First-principles data

Q: What does r2SCAN give for the zirconium vanadium silicide ZrVSi (P4/nmm)?
A: The energy above hull (E_hull) is 0.0 meV per atom, the E_coh per atom is 5.82 eV atom⁻¹, the DOS at E_F is 0.43 per eV per atom, the bare Sommerfeld coefficient is 3.06 mJ/(mol K²) and the crystallographic density D_x is 5.78 g/cm³.